First-principles data

Crystal  Symmetry  Functional  Result
HfCo4Ga  F-43m  r2SCAN  states at Fermi level with spin-orbit coupling 1.36 per eV per atom
YAu<sub>6</sub>Zn<sub>6</sub>  Immm, #71  r2SCAN  states at Fermi level with spin-orbit coupling 0.31 per eV per atom
CuAu<sub>5</sub>Si  P4/mmm, #123  r2SCAN  states at Fermi level with spin-orbit coupling 0.30 per eV per atom
Ca3Pd7Au2  R-3m  r2SCAN  states at Fermi level with spin-orbit coupling 0.46 per eV per atom
AuSn<sub>2</sub>Bi  R3m, #160  r²SCAN+rVV10  states at Fermi level with spin-orbit coupling 0.50 per eV per atom
SnTaSe4  C2/m  r²SCAN+rVV10  states at Fermi level with spin-orbit coupling 0.43 per eV per atom
Hf<sub>4</sub>Ru<sub>7</sub>As<sub>6</sub>  Im-3m, #229  r2SCAN  states at Fermi level with spin-orbit coupling 0.48 per eV per atom
HfRu<sub>2</sub>IrB  P4/mmm, #123  r2SCAN  states at Fermi level with spin-orbit coupling 0.26 per eV per atom; cohesive energy with spin-orbit coupling 6.81 eV/atom
V<sub>12</sub>CrSn<sub>3</sub>  Pmmm, #47  r2SCAN  states at Fermi level with spin-orbit coupling 0.84 per eV per atom
BaSbI  Cmcm  r²SCAN+rVV10  states at Fermi level with spin-orbit coupling 0.14 per eV per atom
SrRhSn  P4/nmm, #129  r²SCAN+rVV10  states at Fermi level with spin-orbit coupling 0.66 per eV per atom
ScPtGa<sub>5</sub>  P4/mmm, #123  r2SCAN  states at Fermi level with spin-orbit coupling 0.33 per eV per atom